Calculated properties

MoZn5 (P-62m, No. 189) by DFT-r2SCAN → crystallographic density Dx 8.238 g/cm³, average nearest-neighbor distance 2.591 Å, unit-cell parameter a 4.920 Å, cell length c 4.066 Å, ⟨dNN⟩ (Zn site, 12-fold coordination) 2.720 Å
Sr2Mg6Al (C2/m, No. 12) by DFT-r2SCAN → N_4d(EF) of Sr in states/(eV·Sr atom) 0.70, N_3p(EF) of Al in states/(eV·Al atom) 0.44
La3Ni2Rh2Ge4 (Immm, No. 71) by DFT-r2SCAN → avg. Bader vol. (La) 21.6 Å3, avg. Bader vol. (Rh) 18.8 Å3, avg. Bader vol. (Ni) 18.2 Å3, avg. Bader vol. (Ge) 20.0 Å3
3C-SiC by DFT-HSE06 → calculated minimum direct band gap 5.72 eV, crystallographic density Dx 3.24 g/cm³, signed distance to the hull of all other phases (positive above) -275 meV atom⁻¹; vs experiment: smallest direct gap 6.0 eV (3C, 298 K), density 3.21 g/cm³ (3C)